Computed values

FeSc<sub>2</sub>Mg (space group No. 123) (-1% biaxial strain in the (001) plane) was studied in r2SCAN meta-GGA (remark: doubtful), where its mean Fermi velocity equals 3.530 10⁵ m/s.